With r2SCAN, we obtain for KTlRe2O8 (Pmn21) an ε_inf of 3.06, a wavenumber of the lowest optical phonon at the Γ point of 26 cm⁻¹ and a highest zone-centre vibrational frequency including the LO shift of 1002 cm⁻¹.

With r2SCAN+U and HSE06, we obtain for ZnNiAl4O8 (R3m) an ε_inf of 3.23, a lattice contribution to the permittivity ε_latt of 5.53, an index of refraction (n) of 1.80, a Δn of 0.007, an electronic zero-frequency reflectivity R(0) of 0.081 and an optical polarizability of 13.5 Å³ per formula unit.